Computed values

Formula	Space group	System	Theory	Remark	net spin moment [μB per atom]
VS₂	Pa-3, No. 205	-	r2SCAN+D3(BJ)	-	1.00
CeGd₄P₅	C2/m, No. 12	-	r²SCAN	-	0.00
PuIr₃B₂	P6/mmm, No. 191	+1.6% biaxial strain in the (0001) plane	r²SCAN	-	0.88
Fe₂Co₃Ge	P-3m1, No. 164	-3% uniaxial strain along [0001]	WC	-	1.63
U₂Pt₂Sn	P4/mbm, No. 127	-	optPBE-vdW	-	0.76
LiTiSi₂O₆	C2/c, No. 15	-	r2SCAN+D3(BJ)	-	0.10
LaPt	Cmcm, No. 63	-	r²SCAN	-	0.00
LaY₂Zr₆N₉	I4/mmm, No. 139	-	r²SCAN	-	0.00
CrCo₃As₄	Pm, No. 6	-	r²SCAN	-	0.00
CaNb3O8	Cm	-	r²SCAN	the magnetic order is undecided	0.08
TiAs₂	Pnnm, No. 58	-	PBEsol	-	0.00
BaMnAs	P4/nmm, No. 129	-	v2-sregTM	-	0.63
MnCo₃Ga₄	P4/mmm, No. 123	-	r²SCAN	-	0.27
NbV₃CN₃	P3m1, No. 156	-	OFR2	-	0.23
Rb₂CoPt₂Se₄	C2/m, No. 12	-	r2SCAN+rVV10	-	0.00
RhPdNiAl	F-43m	-	LDA	-	0.16